Calculations on Ba2TiRuO6 (Fm-3m, cubic) with r2SCAN yield an E above hull of 8 meV atom⁻¹, a crystal binding energy relative to isolated atoms of 5.94 eV atom⁻¹, a DOS at the Fermi level of 0.21 per eV per atom, a bare Sommerfeld coefficient of 4.9 mJ/(mol K²) and a ρ of 6.76 g cm⁻³.
With r2SCAN, we obtain for WCo4Ni15 (P4/mmm, tetragonal) an E above hull of 45 meV atom⁻¹, a crystal binding energy relative to isolated atoms of 4.81 eV atom⁻¹, a DOS at the Fermi level of 1.07 per eV per atom, a bare Sommerfeld coefficient of 50.6 mJ/(mol K²), a ρ of 9.93 g cm⁻³ and a formation energy with SOC of 0.020 eV atom⁻¹.
With r2SCAN, we obtain for Zr4GaPN2 (P-6m2) an E above hull of 99 meV atom⁻¹, a crystal binding energy relative to isolated atoms of 6.27 eV atom⁻¹, a DOS at the Fermi level of 0.30 per eV per atom, a bare Sommerfeld coefficient of 5.68 mJ/(mol K²) and a ρ of 6.53 g cm⁻³.
With r2SCAN, we obtain for CeSi2 (I41/amd) an E above hull of 0.0 meV atom⁻¹, a crystal binding energy relative to isolated atoms of 5.11 eV atom⁻¹, a DOS at the Fermi level of 0.71 per eV per atom, a bare Sommerfeld coefficient of 5.04 mJ/(mol K²) and a ρ of 5.34 g cm⁻³. In experiments on it, the Sommerfeld coefficient is 104.1 mJ/(mol K²) (low-temperature specific heat) and the density is 5.45 g/cm³.
With r²SCAN+rVV10, we obtain for EuNb6Cl18 (R-3, rhombohedral) an E above hull of 33 meV atom⁻¹, a crystal binding energy relative to isolated atoms of 4.43 eV atom⁻¹, a DOS at the Fermi level of 0.47 per eV per atom, a bare Sommerfeld coefficient of 27.8 mJ/(mol K²) and a ρ of 3.52 g cm⁻³.
Calculations on Ba2MnSnTe5 (Cmc21, orthorhombic) with r²SCAN+rVV10 yield an E above hull of 52 meV atom⁻¹, a crystal binding energy relative to isolated atoms of 3.76 eV atom⁻¹, a DOS at the Fermi level of 0.08 per eV per atom, a bare Sommerfeld coefficient of 1.62 mJ/(mol K²), a ρ of 5.66 g cm⁻³ and a formation energy with SOC of -1.100 eV atom⁻¹.
With r2SCAN, we obtain for ErNiIn (P-62m, hexagonal) an E above hull of 6 meV atom⁻¹, a DOS at the Fermi level of 0.83 per eV per atom, a bare Sommerfeld coefficient of 5.88 mJ/(mol K²) and a ρ of 9.72 g cm⁻³.
Calculations on BaYAu2Ge2 (P-3m1, trigonal) with r2SCAN yield an E above hull of 8 meV atom⁻¹, a crystal binding energy relative to isolated atoms of 4.29 eV atom⁻¹, a DOS at the Fermi level of 0.61 per eV per atom, a bare Sommerfeld coefficient of 8.64 mJ/(mol K²), a ρ of 8.71 g cm⁻³ and a formation energy with SOC of -0.849 eV atom⁻¹.
Calculations on BaCePt2As2 (P-3m1, trigonal) with r2SCAN yield an E above hull of 0.0 meV atom⁻¹, a crystal binding energy relative to isolated atoms of 5.15 eV atom⁻¹, a DOS at the Fermi level of 0.82 per eV per atom, a bare Sommerfeld coefficient of 11.64 mJ/(mol K²), a ρ of 9.48 g cm⁻³ and a formation energy with SOC of -1.274 eV atom⁻¹.
With r2SCAN, we obtain for CuAgZn6 (P-6m2, hexagonal) an E above hull of 17 meV atom⁻¹, a crystal binding energy relative to isolated atoms of 2.00 eV atom⁻¹, a DOS at the Fermi level of 0.21 per eV per atom, a bare Sommerfeld coefficient of 3.84 mJ/(mol K²) and a ρ of 8.37 g cm⁻³.
With r2SCAN, we obtain for TaNbMoRh (P4mm, tetragonal) an E above hull of 33 meV atom⁻¹, a crystal binding energy relative to isolated atoms of 6.69 eV atom⁻¹, a DOS at the Fermi level of 0.74 per eV per atom, a bare Sommerfeld coefficient of 6.96 mJ/(mol K²), a ρ of 12.04 g cm⁻³ and a formation energy with SOC of -0.325 eV atom⁻¹.
Calculations on Ir4Zn2InSn (P4/mmm, tetragonal) with r2SCAN yield an E above hull of 46 meV atom⁻¹, a crystal binding energy relative to isolated atoms of 4.84 eV atom⁻¹, a DOS at the Fermi level of 0.16 per eV per atom, a bare Sommerfeld coefficient of 3.12 mJ/(mol K²), a ρ of 15.48 g cm⁻³ and a formation energy with SOC of -0.171 eV atom⁻¹.
With r2SCAN, we obtain for ScMgZr (P4/nmm, tetragonal) an E above hull of 19 meV atom⁻¹, a crystal binding energy relative to isolated atoms of 3.83 eV atom⁻¹, a DOS at the Fermi level of 0.70 per eV per atom, a bare Sommerfeld coefficient of 4.95 mJ/(mol K²) and a ρ of 3.79 g cm⁻³.
With r2SCAN, we obtain for ScHfRh2 (Fm-3m, cubic) an E above hull of 22 meV atom⁻¹, a crystal binding energy relative to isolated atoms of 6.31 eV atom⁻¹, a DOS at the Fermi level of 0.78 per eV per atom, a bare Sommerfeld coefficient of 7.36 mJ/(mol K²), a ρ of 10.54 g cm⁻³ and a formation energy with SOC of -0.991 eV atom⁻¹.
Calculations on Cu2HgSnSe4 (Pmn21, orthorhombic) with r²SCAN+rVV10 yield an E above hull of 12 meV atom⁻¹, a crystal binding energy relative to isolated atoms of 3.22 eV atom⁻¹, a DOS at the Fermi level of 0.006 per eV per atom, a bare Sommerfeld coefficient of 0.120 mJ/(mol K²), a ρ of 6.51 g cm⁻³ and a formation energy with SOC of -0.314 eV atom⁻¹. Experimentally, Cu2HgSnSe4 (tetragonal, I-42m) has a density of 6.45 g/cm³.
With r2SCAN, we obtain for Mg4PdPt3 (R-3m, rhombohedral) an E above hull of 17 meV atom⁻¹, a crystal binding energy relative to isolated atoms of 4.35 eV atom⁻¹, a DOS at the Fermi level of 0.37 per eV per atom, a bare Sommerfeld coefficient of 6.96 mJ/(mol K²), a ρ of 10.57 g cm⁻³ and a formation energy with SOC of -0.820 eV atom⁻¹.
With r2SCAN, we obtain for ordered Ta0.75Nb0.25 (Fm-3m, cubic) an E above hull of 10 meV atom⁻¹, a crystal binding energy relative to isolated atoms of 7.57 eV atom⁻¹, a DOS at the Fermi level of 1.27 per eV per atom, a bare Sommerfeld coefficient of 3.00 mJ/(mol K²), a ρ of 14.62 g cm⁻³ and a formation energy with SOC of 0.002 eV atom⁻¹.
With r²SCAN+rVV10, we obtain for Ca3Au2Bi3 (Cmcm, orthorhombic) an E above hull of 96 meV atom⁻¹, a crystal binding energy relative to isolated atoms of 3.47 eV atom⁻¹, a DOS at the Fermi level of 0.33 per eV per atom, a bare Sommerfeld coefficient of 6.16 mJ/(mol K²), a ρ of 8.63 g cm⁻³ and a formation energy with SOC of -0.722 eV atom⁻¹.
With r2SCAN, we obtain for BaRhPdSi2 (I-4m2, tetragonal) an E above hull of 95 meV atom⁻¹, a crystal binding energy relative to isolated atoms of 4.95 eV atom⁻¹, a DOS at the Fermi level of 0.64 per eV per atom, a bare Sommerfeld coefficient of 7.55 mJ/(mol K²) and a ρ of 6.30 g cm⁻³.
With r2SCAN, we obtain for MoCrNiRh (Pmmm) an E above hull of 97 meV atom⁻¹, a crystal binding energy relative to isolated atoms of 4.82 eV atom⁻¹, a DOS at the Fermi level of 0.68 per eV per atom, a bare Sommerfeld coefficient of 6.44 mJ/(mol K²) and a ρ of 9.85 g cm⁻³.
Calculations on CaAl2Si2 (P-3m1) with r2SCAN yield an E above hull of 0.0 meV atom⁻¹, a crystal binding energy relative to isolated atoms of 4.08 eV atom⁻¹, a DOS at the Fermi level of 0.09 per eV per atom, a bare Sommerfeld coefficient of 1.05 mJ/(mol K²) and a ρ of 2.37 g cm⁻³. Measurements on it find a Sommerfeld coefficient of 0.52 mJ/(mol K²) (CaAl2Si2 type, relaxation calorimetry).
Calculations on Zr2Co2Ge2C (C2/m, monoclinic) with r2SCAN yield an E above hull of 64 meV atom⁻¹, a crystal binding energy relative to isolated atoms of 5.73 eV atom⁻¹, a DOS at the Fermi level of 0.46 per eV per atom, a bare Sommerfeld coefficient of 7.56 mJ/(mol K²) and a ρ of 7.60 g cm⁻³.
Calculations on HfAgAuZn (F-43m, cubic) with r2SCAN yield an E above hull of 114 meV atom⁻¹, a crystal binding energy relative to isolated atoms of 3.77 eV atom⁻¹, a DOS at the Fermi level of 0.40 per eV per atom, a bare Sommerfeld coefficient of 3.76 mJ/(mol K²), a ρ of 13.22 g cm⁻³ and a formation energy with SOC of -0.254 eV atom⁻¹.
Calculations on Ca2RuPtSn4 (Amm2, orthorhombic) with r2SCAN yield an E above hull of 9 meV atom⁻¹, a crystal binding energy relative to isolated atoms of 4.26 eV atom⁻¹, a DOS at the Fermi level of 0.36 per eV per atom, a bare Sommerfeld coefficient of 6.80 mJ/(mol K²), a ρ of 7.85 g cm⁻³ and a formation energy with SOC of -0.609 eV atom⁻¹.